At the SevenNet-l3i5 (machine-learned potential) level, tetragonal CsRbK2OI2 (space group I4mm) shows a unit cell volume (14 atoms) of 565.1 Å³.
At the r²SCAN level, orthorhombic PrNi2AlSi2 (space group Cmmm) shows a cell volume V (12 atoms) of 182.4 Å³ and a volume per atom of 15.20 Å³.